We ran r2SCAN on σ-Ta2Al (space group P42/mnm) and found that its net magnetization is 0.00 μB/atom.

When LiAuAl (space group P63/mmc, hexagonal) is calculated with r2SCAN, the Fermi-level DOS projected onto Au 5d orbitals (per eV per Au atom) is 0.070 and the Fermi-level DOS projected onto Al 3p orbitals (per eV per Al atom) is 0.45.

We ran HSE06 + SOC on the Ge–AlP0.4375As0.5625 heterointerface, (110) orientation, at the in-plane lattice constant of GaAs (remark: this method failed a lab check: barrier for electrons) and found that its CBM of the second layer relative to the first layer is -0.119 eV.

When AgPaV2O8 (space group P-3m1, trigonal) is calculated with r2SCAN, the electron DOS effective mass is 5.3 m_e, the 300 K effective density of conduction-band states N_C is 3.1e+20 cm^-3, the CB1–CB2 separation is 0.00 eV, the valence-band hole effective mass is 9.5 m_e, the hole DOS mass m_dh is 19 m_e and the effective density of states at the valence band edge at 300 K is 2e+21 cm^-3.

When U4Ru7As6 (space group Im-3m, cubic) is calculated with r2SCAN, the second-order elastic constant C11 is 290 GPa, the second-order elastic constant C12 is 119 GPa and the second-order elastic constant C44 is 95.0 GPa.

When Ca2La2Zn3 (space group R-3m, rhombohedral) is calculated with r2SCAN, the real part ε_1 of the complex permittivity for 633 nm light is -7.6 and the imaginary part of the dielectric function at 633 nm is 19.

When CaMg2AsP (space group P-3m1, trigonal) (superlattice with 2/2 periodicity) is calculated with PET-MAD-S 1.6 (machine-learned potential), the elastic tensor component C44 is 44.60 GPa, the Voigt-Reuss-Hill Poisson ratio ν_VRH is 0.187, the longitudinal sound speed in the polycrystalline material is 6.180 km/s, the transverse wave speed c_T in a polycrystalline solid is 3.836 km/s and the Debye characteristic temperature from elastic data is 446.6 K.

We ran PBEsol on CaCu2Si (space group P63/mmc, hexagonal) and found that its lowest ω_opt(Γ) (< 0 if imaginary) is 60.99 cm⁻¹, its 300 K lattice-scattering resistivity in the basal plane is 9.134 μΩ-cm, its phonon-limited resistivity along the c axis at 300 K is 33.10 μΩ-cm, its dimensionless electron–phonon coupling λ_el-ph is 0.362 and its 300 K electron mean free path is 11.12 nm.

When Sr3O(CO4) (space group I4/mcm, tetragonal) is calculated with r2SCAN, the main component V_zz of the EFG tensor at C is -0.032 ×10²¹ V/m² and the asymmetry parameter of the electric field gradient at C is 0.00.

When AlTa4Te6Se2 (space group Imm2, orthorhombic) is calculated with r2SCAN+rVV10, the average QTAIM charge of Al is 1.98 e, the average QTAIM charge of Ta is 1.27 e, the average QTAIM charge of Te is -0.89 e and the average QTAIM charge of Se is -0.88 e.

When Ca3LaMg8 (space group R3m, rhombohedral) is calculated with r2SCAN, the Im ε_inter at ħω = 3 eV is 7.7 and the Im ε_inter at ħω = 5 eV is 3.3.

We ran r2SCAN+rVV10 on Bi2CuMnSe5 (space group Cmc21, orthorhombic) and found that its shear modulus G is 14.6 GPa, its Young's modulus is 37.2 GPa, its Poisson's ratio is 0.27, its crystal density is 7.22 g/cm³, its bulk modulus B is 25.7 GPa and its elastic anisotropy index Aᵁ is 0.45.

When SmBi2O4Cl (space group P4/mmm, tetragonal) (300 K) is calculated with r2SCAN, the cubic force at classical thermal amplitudes (% of harmonic) is 15, the percent 4-phonon contribution to τ⁻¹ of heat-carrying phonons is 10 and the coherence contribution to lattice thermal conductivity in percent is 3.

We ran r2SCAN on La2FeNiSi2 (space group Pccm) and found that its crystal density is 6.12 g/cm³, its decomposition energy ΔE_d (compound minus competing phases) is 35 meV/atom, its E_coh per atom is 5.04 eV/atom and its Fermi-level density of states is 0.64 per eV per atom.

When NbTiFe (space group Imma, orthorhombic) is calculated with r2SCAN (remark: doubtful; without LO-TO splitting), the top zone-centre optical mode is 390 cm⁻¹.

When PdGaF6 (space group P-1) (at 600 K) is calculated with r2SCAN, the κ_ph is 4.6 W m-1 K-1, the lattice thermal conductivity without isotope scattering is 4.6 W m-1 K-1, the lattice thermal conductivity at a grain size of 100 nm is 3.9 W m-1 K-1, the lattice component of thermal diffusivity is 1.4 mm²/s, the volumetric heat capacity at constant volume is 3.26 MJ/(m³ K) and the anharmonic linewidth/frequency (heat-capacity-weighted, %) is 6.2.

We ran r2SCAN+U on CuCo3O4 (space group P21/m, monoclinic) and found that its E_f is -1.10 eV/atom.

We ran r2SCAN on BaCu2(TeO3)2Cl2 (space group P21, monoclinic) and found that its electron effective mass m* along a direction tilted 8° from the reciprocal axis a* is 2.3 m_e, its electron effective mass m_e* along the b direction is 5.3 m_e and its conduction-band effective mass at 8° from the c axis is 9.6 m_e.

When Na4Be4AsP3 (space group Imm2, orthorhombic) is calculated with r2SCAN, the lowest ω_opt(Γ) (< 0 if imaginary) is 91.15 cm⁻¹.

When Ti5CoNi4 (space group P4/mmm, tetragonal) is calculated with r2SCAN, the ħω_p is 4.35 eV, the rms Fermi velocity ⟨v_F²⟩^(1/2) is 3.33 ×10⁵ m/s, the λ × ρ_0 is 9.29 ×10⁻¹⁶ Ω m², the lowest free-carrier plasma energy is 2.69 eV, the plasma frequency along the direction where it is highest is 4.97 eV and the resistivity scaling figure of merit ρλ for the best axis is 7.21 ×10⁻¹⁶ Ω m².

When VWCo6 (space group P-6m2, hexagonal) is calculated with r2SCAN, the shear modulus G is 142 GPa, the Young's modulus is 360 GPa, the Poisson's ratio is 0.27, the crystal density is 11 g/cm³, the bulk modulus B is 258 GPa and the elastic anisotropy index Aᵁ is 0.14.

When SrMg3(P2O7)2 (space group P21/c, monoclinic) is calculated with r2SCAN, the E_hull is 0.0 meV/atom, the E_coh per atom is 5.58 eV/atom and the crystal density is 3.34 g/cm³.

When Sc4Au3Ge (space group R-3m, rhombohedral) is calculated with r2SCAN, the ⟨V_Bader⟩(Sc) is 11.3 Å3, the ⟨V_Bader⟩(Au) is 27.2 Å3 and the ⟨V_Bader⟩(Ge) is 28.2 Å3.

We ran r2SCAN on Hf2Ta2Rh (space group I4/mmm, tetragonal) and found that its width of the spectral range with hyperbolic behavior is 0.00 eV, its chroma is 3, its lightness L* is 77.9, its a* (CIE 1976 L*a*b*) is 3, its CIE b* is 0.0 and its lowest plasma energy ħω_p over all polarisations is 2.93 eV.